Calculated properties

When In2MoO6 [P42/mnm] is calculated with r2SCAN + spin-orbit coupling (remark: The undoped crystal's own electrons and holes change the coefficient by 10 μV/K or more up to 10¹⁸ per cm³ at 900 K, and the second set's often at heavier doping and lower temperature too. Those values hang on the gap, and on giving electrons and holes the same relaxation time. r2SCAN usually makes a gap too narrow. HSE06 gives these bands a gap of 2.32 eV), the Seebeck coefficient Sa of the undoped material at 900 K is -239 uV/K and the Seebeck coefficient along c at zero doping and T = 900 K is -698 uV/K.
We ran HSE06 + spin-orbit coupling on BiInS₂ [C2/m, No. 12] and found that its Seebeck coefficient α without doping (third most conductive axis, T = 300 K) is -9 uV/K, its Seebeck coefficient α without doping (third most conductive axis, T = 600 K) is -33 uV/K and its Seebeck coefficient α without doping (third most conductive axis, T = 900 K) is -83 uV/K.